Computed values

Within DFT (LDA), Hg₂CuMn (P4/mmm, no. 123) is found to have a volume of the unit cell (Z = 1) of 59.98 Å³.
Within DFT-r2SCAN, Y6CP2S3 (C2/m) is found to have a volume of the unit cell (Z = 2) of 506.7 Å³.
Within PET-OMat-S (machine-learned potential), TaHfSi₄ (F222, no. 22) is found to have a volume of the unit cell of 370.2 Å³, a number of formula units Z of 4 and a volume per atom of 15.42 Å³.
Within PET-OMat-S (machine-learned potential), Sn₂CuCo (P6̄m2, no. 187) is found to have a volume of the unit cell of 145.5 Å³, a number of atoms in the cell of 8 and a volume per atom of 18.18 Å³.
Within PET-OMAD-S (machine-learned potential), strontium disilicide (P3̄m1, no. 164) is found to have a volume of the unit cell (Z = 1) of 67.77 Å³.
Within DFT-HSE06, RhSc₄Mg₃ (P4/mmm, no. 123) is found to have a volume of the unit cell of 173.6 Å³, a number of formula units Z of 1 and a volume per atom of 21.70 Å³.
neon (Fm3̄m, no. 225) was studied in r2SCAN+D3(BJ) (remark: doubtful: two programs disagree under rVV10), where its volume of the unit cell (4 atoms) equals 69.19 Å³.
Within r2SCAN+U, NaVSO₄F₂ (Pccn, no. 56) is found to have a volume of the unit cell of 481.7 Å³ and a number of atoms in the cell of 36.